Simulation summary

[DFT (r2SCAN)] Nb₂Co₂Zn (space group Immm): E above hull = 130 meV atom⁻¹, E_coh per atom = 4.79 eV/atom, N(EF) = 0.62 per eV per atom, bare electronic specific heat coefficient γ = 7.35 mJ/(mol K²), D_calc = 8.73 g/cm³
[r2SCAN+rVV10] Nb5S8 (space group C2/m): E above hull = 40 meV atom⁻¹, E_coh per atom = 5.80 eV/atom, N(EF) = 0.26 per eV per atom, bare electronic specific heat coefficient γ = 8.1 mJ/(mol K²), D_calc = 5.05 g/cm³
[r2SCAN+rVV10] K₃AcBi₂S₆ (space group C2/m): constant-volume heat capacity at 50 K = 108 J/(mol K), constant-volume heat capacity at 100 K = 208 J/(mol K), constant-volume heat capacity at 200 K = 270 J/(mol K), constant-volume heat capacity at 298 K = 286 J/(mol K), constant-volume heat capacity at 600 K = 295 J/(mol K), constant-volume heat capacity at 1000 K = 298 J/(mol K)
[DFT (r2SCAN)] GdCuGa₃ (space group I4mm): E above hull = 0.0 meV atom⁻¹, E_coh per atom = 3.82 eV/atom, N(EF) = 0.26 per eV per atom, bare electronic specific heat coefficient γ = 3.05 mJ/(mol K²), D_calc = 8.03 g/cm³